Within r2SCAN, YNbCo₂Ge₂Si₂ in No. 71 is found to have a ratio of the highest to the lowest plasma frequency of 1.43.